Simulation summary

Q: What does OFR2 give for a neutral nitrogen interstitial defect in monoclinic IrAg₂Zn₅ (C2/m) (32-atom supercell, elemental reference states) (remark: doubtful: it includes the strain energy of another functional's geometry)?
A: The formation energy is 1.53 eV.

Task: estimate the r2SCAN+rVV10 result for tetragonal HgIn₂Se₄ (I-4).
Answer: energy above hull 0.0 meV/atom, cohesive energy 2.98 eV/atom, density 6.20 g/cm³ and formation energy with spin-orbit coupling -0.580 eV/atom
As measured, HgIn2Se4 (I-4) has a density of 6.2 g/cm³.

Q: What does revPBE+D3 give for orthorhombic SiS2 (Ibam)?
A: The calculated least direct gap is 3.00 eV.

Task: estimate the r2SCAN+U result for MgCr2O4 (Fd-3m) (at 600 K).
Answer: frequency below which heat is carried (50%) 92 cm-1 and frequency below which heat is carried (90%) 233 cm-1

Q: What does HISS give for the (110) facet of tetragonal Hf₄MnRh₃ (P4/mmm) (d_slab = 11.4 Å)?
A: The work function is 4.29 eV.

Q: What does r2SCAN+D3(BJ) give for orthorhombic perovskite SrZrO₃ (Pnma) ([010], [100] shear strain component = +4.5%)?
A: The energy relative to the unstrained cell is 8.269 meV/atom and the shear stress is 4.270 GPa.

Task: estimate the r2SCAN+rVV10 result for MgSO3·5H2O (Cm).
Answer: bulk modulus 24 GPa

Task: estimate the HSEsol result for a (001) film of VPt3 (about 9 Å thick ({0001} on the underlying hexagonal axes), with Rh for the outermost Pt).
Answer: work function 5.24 eV

Task: estimate the DFT-r2SCAN result for LaOS (Cmce).
Answer: highest polar longitudinal frequency 508 cm-1

Q: What does DFT-r2SCAN give for orthorhombic YCoGa₄ (Cmcm)?
A: The mean Bader charge (Y) is 1.62 e, the mean Bader charge (Co) is -0.72 e and the mean Bader charge (Ga) is -0.22 e.

Task: estimate the DFT-r2SCAN result for Ag3Au (Pmmn).
Answer: colour CIELAB (L*) 95, colour CIELAB (a*) -6, colour CIELAB (b*) 16 and colour CIELAB (C*) 17

Task: estimate the DFT-r2SCAN result for Mg4Pd2Zn3 (P-3m1).
Answer: absorption of a small sphere in water (400 to 700 nm) 13 μm²/μm³ and absorption of a small sphere in water (700 to 1350 nm) 4.7 μm²/μm³